| Formula | Space group | Method | Result |
|---|---|---|---|
| Y(SeH)Se | Pmn21 | r²SCAN+rVV10 | number of electrons in occupied 4d states per Y atom 1.7; number of electrons in occupied 1s states per H atom 0.6; occupied H 1s band center relative to the valence band maximum -4.44 eV; number of electrons in occupied 4p states per Se atom 4.6; occupied Se 4p band center relative to the valence band maximum -1.98 eV |
| Zn2GeAs4 | Pnma | r²SCAN | number of electrons in occupied 3d states per Zn atom 10; occupied Zn 3d band center relative to the valence band maximum -7.34 eV; number of electrons in occupied 4s states per Ge atom 1.4; occupied Ge 4s band center relative to the valence band maximum -9.41 eV; number of electrons in occupied 4p states per Ge atom 2.5; number of electrons in occupied 4s states per As atom 1.7 |